First-principles data

## K2NaNpF6 [P21/c]
HSE06 results
calculated band gap: 2.9 eV